1. Ti₃W (Fm3̄m): DFT-r2SCAN cell volume V (Z = 4) 264.3 Å³
2. Ti₃C₂As (P6₃/mmc): vdW-DF3-opt1 volume of the conventional unit cell 143.5 Å³, number of formula units Z 2, volume per atom 11.96 Å³
3. Sr₂CuO₂Cl₂ (I4/mmm): PET-OMat-S (machine-learned potential) conventional cell volume (Z = 2) 256.2 Å³
4. chalcopyrite AgInSe₂ (I4̄2d): RPBE unit-cell volume 484.5 Å³, number of formula units Z 4
5. NiAuZn (P4mm): vdW-DF-cx cell volume 81.24 Å³, number of atoms in the cell 6, volume per atom 13.54 Å³
6. Zr₄RuAu (P4/mmm): PET-OMat-S (machine-learned potential) unit cell volume 121.5 Å³, number of formula units Z 1
7. Ge5Te6 (C2/c): DFT-r2SCAN volume of the conventional unit cell (Z = 4) 1404 Å³, volume per atom 31.90 Å³
8. HfVN₂ (P6̄m2): DFT-PBEsol conventional cell volume (Z = 1) 39.89 Å³, volume per atom 9.972 Å³
9. LiSc₃Rh₄ (R3̄m): DFT-r2SCAN cell volume V (hexagonal axes, 24 atoms) 373.4 Å³
10. HfZrSi₂O₈ (P2): DFT-PBEsol cell volume V (12 atoms) 119.2 Å³
11. SiGe (Pm): DFT-PBEsol cell volume V (8 atoms) 175.3 Å³
12. Sc12MgCo5 (Immm): DFT-r2SCAN unit-cell volume (36 atoms) 711.0 Å³
13. Fe₂In₃GaO₉ (Cmcm): r2SCAN+U unit-cell volume (Z = 4) 703.2 Å³, volume per atom 11.72 Å³
14. Pb₂SiC (P6̄m2): rev-vdW-DF2 cell volume V (4 atoms) 110.5 Å³
15. EuMgTcH₆ (F4̄3m): DFT-r2SCAN unit cell volume (36 atoms) 351.7 Å³
16. Fe2ZrS7 (Amm2): r2SCAN+rVV10 cell volume V (20 atoms) 436.4 Å³
17. KFeIO6 (P312): r2SCAN+U cell volume 135.5 Å³, number of atoms in the cell 9
18. NiSi (Pmmn): PET-OMat-S (machine-learned potential) unit-cell volume 46.26 Å³, number of atoms in the cell 4
19. HfZr3O8 (C2/m): PET-OMat-S (machine-learned potential) volume of the unit cell 311.6 Å³, number of atoms in the cell 24
20. MgZnGeO₄ (C2/m): MACE-MPA-0 (machine-learned potential) unit cell volume 323.5 Å³, number of atoms in the cell 28
21. Rb₂Sc(IO₃)₆ (R3̄): DFT-r2SCAN cell volume (hexagonal axes, 81 atoms) 1336 Å³
22. B2 TlBr: PBE+D3 (remark: D3 may have made this false) volume of the conventional unit cell (Z = 1) 68.20 Å³, volume per atom 34.10 Å³
23. BiOI (P4/nmm): DFT-PBE cell volume V 168.7 Å³, number of formula units Z 2
24. Ga₈Se₅S₃ (P3m1): MACE-MPA-0+D3(BJ) (machine-learned potential) unit-cell volume 381.7 Å³, number of formula units Z 1